First-principles data

Compound; Symmetry; Case; Theory; Band gap used in the calculation (HSE06 with spin-orbit coupling) [eV]
YAgMgTe3; R3m, No. 160; temperature: 600, bands: hse06, carriers: electrons, doping: 19; r2SCAN's bands fitted to HSE06's (with spin-orbit coupling); 1.70
Si2BP; I-42d, No. 122; -; r2SCAN's bands fitted to HSE06's (with spin-orbit coupling); 0.92
strontianite (SrCO3); Pnma; -; r2SCAN's bands fitted to HSE06's (with spin-orbit coupling); 6.48
ZrIBr; Pnnm, No. 58; temperature: 900, bands: hse06, carriers: holes, doping: 19; r2SCAN's bands fitted to HSE06's (with spin-orbit coupling); 0.93
ilmenite-type zinc metatitanate; R-3, No. 148; -; r2SCAN's bands fitted to HSE06's (with spin-orbit coupling); 4.77
GeSbTe3; Pc; -; r2SCAN's bands fitted to HSE06's (with spin-orbit coupling); 1.57
HgZn3Sb8; P2_1, No. 4; temperature: 600, bands: hse06, carriers: electrons, doping: 19; r2SCAN's bands fitted to HSE06's (with spin-orbit coupling); 0.93
Ga4TeSe3; P6_3mc, No. 186; -; r2SCAN's bands fitted to HSE06's (with spin-orbit coupling); 1.19